Calculated properties

At the r2SCAN+rVV10 level, La3FeIn (space group P4mm) shows a unit cell volume (5 atoms) of 143.2 Å³.
At the DFT-r2SCAN level, Ba4SbCl5 (space group No. 31) shows a unit cell volume of 678.0 Å³, a number of formula units Z of 2 and a volume per atom of 33.90 Å³.